First-principles data

formula  system  method  calculated smallest direct gap [eV]  experiment
cubic potassium cesium antimonide  at 4.5 GPa  HSE06 hybrid DFT  1.942  CsK2Sb (cubic, Fm-3m): band gap = 1.0 eV (p-type photocathode)